Simulation summary

compound & space group & theory & remark & result & observed \\
\hline
BaCaSi & Pnma & PBE & - & computed min. direct gap 0.20 eV & - \\
C3HSe & Cmcm & HSE06 & - & computed min. direct gap 2.37 eV & - \\
NaFePd2O6 & P21/m & r2SCAN+U & - & mass per unit volume 4.96 g/cm³ & - \\
Li3Fe3Te2O12 & P2 & r2SCAN & - & ΔHf -1.60 eV/atom & - \\
BaYCo4P4 & P4/mmm & r2SCAN & - & mass per unit volume 6.12 g/cm³; formation energy ΔEcp relative to the most competing phases 15 meV/atom; E_coh 4.79 eV/atom; Fermi-level density of states 0.45 per eV per atom & - \\
Rb2P3 & Fmmm & r2SCAN+rVV10 & - & frequency of the lowest Γ-point optical mode 39 cm⁻¹; ω_max(Γ) with LO–TO splitting 521 cm⁻¹ & - \\
hexagonal GST225 & - & HSE06 & - & computed min. direct gap 0.63 eV & optical gap = 0.5 eV (hexagonal) \\
LiSrVO4 & C2/m & r2SCAN & - & magnetic moment 0.00 μ_B/atom & - \\
Na2Li & I4/mcm & PBEsol & - & product of resistivity and electron mean free path along the c direction 12.77 10⁻¹⁶ Ω m² & - \\
Na5Sc3Mo2Te10 & C2/m & r2SCAN & - & mass per unit volume 5.03 g/cm³; formation energy ΔEcp relative to the most competing phases 59 meV/atom; E_coh 3.61 eV/atom & - \\
KLiTe & P4/nmm & PBEsol & doubtful & lattice thermal conductivity in the c direction at 300 K 1.329 W/m·K & - \\
HfTiN2Cl2 & Pmm2 & HSE06 & - & computed VBM–CBM gap 2.02 eV & - \\
Nb2FeRuSb2 & P-4m2 & PBEsol & - & mass per unit volume 8.965 g/cm³; ⟨dNN⟩ 2.581 Å; mean bond length at the Fe site for 8-fold coordination 2.571 Å; mean bond length at the Ru site for 8-fold coordination 2.635 Å & - \\
hexagonal Sb2Te & P-3m1 & r2SCAN+D4 & - & atomic volume 32.0 Å³/atom & - \\
C2N4S2 & P21/c & r2SCAN+D4 & - & atomic volume 16.4 Å³/atom & - \\
SrBe2As2 & P-3m1 & r2SCAN+rVV10 & - & mass per unit volume 4.48 g/cm³; formation energy ΔEcp relative to the most competing phases 17 meV/atom; E_coh 3.90 eV/atom & - \\